First-principles data

compound & functional & remark & result \\
\hline
InOBr/SnS heterobilayer & r2SCAN+rVV10 with HSE06 band edges & - & band offset CBM(InOBr) − CBM(SnS) -1.26 eV \\
SnS on ZrS2 & r2SCAN+rVV10 with HSE06 band edges & unreliable, as it has next to no gap & band offset CBM(SnS) − CBM(ZrS$_2$) 1.614 eV \\
HfSeS/Mo$_{0.75}$W$_{0.25}$Te$_2$ heterobilayer & r2SCAN+rVV10 with HSE06 band edges & - & band offset CBM(HfSeS) − CBM(Mo$_{0.75}$W$_{0.25}$Te$_2$) -0.980 eV \\
BN on HgI2 & r2SCAN+rVV10 with HSE06 band edges & - & band offset CBM(BN) − CBM(HgI$_2$) 2.87 eV \\
ScOBr on WSeS & r2SCAN+rVV10 with HSE06 band edges & - & band offset CBM(ScOBr) − CBM(WSeS) 0.715 eV \\
LaOI on HfS3 & r2SCAN+rVV10 with HSE06 band edges & - & band offset CBM(LaOI) − CBM(HfS$_3$) 2.14 eV \\